Computed values

| crystal | space group | functional | λ_ep |
|---|---|---|---|
| LaSc2O4 | Cmcm | linear response in r2SCAN | 0.34 |